## TaCo2 (Fd-3m)
optPBE-vdW results
volume of the conventional unit cell (24 atoms): 305.1 Å³

## Ca3Ga3Al (C2/m)
r2SCAN results
volume of the conventional unit cell (28 atoms): 677.6 Å³

## Ir8Te5S7 (P1)
r2SCAN results
volume of the conventional unit cell: 377.0 Å³
number of atoms in the cell: 20

## Cs3LiPd2H4 (Amm2)
PET-MAD-S 1.6+D3(BJ) (machine-learned potential) results
volume of the conventional unit cell: 462.9 Å³
number of formula units Z: 2

## ScRhCuMg (F-43m)
r2SCAN results
volume of the conventional unit cell (Z = 4): 253.8 Å³

## ZnO (P42/mmc)
SevenNet-0 (machine-learned potential) results
volume of the conventional unit cell: 49.03 Å³
number of atoms in the cell: 4

## K2AgInCl6 (Fm-3m)
r2SCAN results
volume of the conventional unit cell: 1114 Å³
number of atoms in the cell: 40

## Pd2AuMg (P4_2/mmc)
PET-MAD-S 1.6 (machine-learned potential) results
volume of the conventional unit cell: 256.3 Å³
number of formula units Z: 4

## rhombohedral Sb (R-3m)
SCAN results
volume of the conventional unit cell (hexagonal axes, 6 atoms): 180.1 Å³
volume per atom: 30.01 Å³

## Mg2Ag2Al (C2/c)
r2SCAN results
volume of the conventional unit cell (Z = 4): 359.4 Å³

## Ti4WC5 (P6_3/mmc)
r2SCAN results
volume of the conventional unit cell (20 atoms): 202.4 Å³
volume per atom: 10.12 Å³

## Mo3Ru2Ni (P-6m2)
PBEsol results
volume of the conventional unit cell: 83.32 Å³
number of atoms in the cell: 6

## YAB (yttrium aluminium borate) (R32)
revPBE+D3 results
volume of the conventional unit cell (hexagonal axes): 546.6 Å³
number of atoms in the cell: 60
volume per atom: 9.110 Å³

## Fr2Sb2As (Fmmm)
PET-MAD-S 1.6 (machine-learned potential) results
volume of the conventional unit cell: 1985 Å³
number of atoms in the cell: 40

## Li2Pt2H3 (Cmmm)
r2SCAN results
volume of the conventional unit cell (Z = 2): 126.7 Å³

## Sc2NbVO7 (Cm)
r2SCAN results
volume of the conventional unit cell: 296.5 Å³
number of atoms in the cell: 22

## CsSc4SnO2Te2 (Amm2)
r2SCAN results
volume of the conventional unit cell: 510.0 Å³
number of formula units Z: 2
volume per atom: 25.50 Å³

## Fe3Ir3Ga2 (P-4m2)
r2SCAN results
volume of the conventional unit cell (Z = 1): 106.2 Å³

## Pt8AgAu (P2/m)
WC results
volume of the conventional unit cell (Z = 1): 155.0 Å³

## Ge4Si (Imma)
PBEsol results
volume of the conventional unit cell (20 atoms): 443.2 Å³
volume per atom: 22.16 Å³

## ZrCuGaSn (P-1)
r2SCAN results
volume of the conventional unit cell: 71.20 Å³
number of formula units Z: 1

## Na2Ti3O7 (P21/m)
r²SCAN+rVV10 results
volume of the conventional unit cell (Z = 2): 286.6 Å³

## La2Pd4Zn3Ge3 (P6/mmm)
PBEsol results
volume of the conventional unit cell (12 atoms): 215.7 Å³
volume per atom: 17.98 Å³

## LiCu2Cd4Ga3Se10 (C2)
r2SCAN results
volume of the conventional unit cell: 990.8 Å³
number of atoms in the cell: 40
volume per atom: 24.77 Å³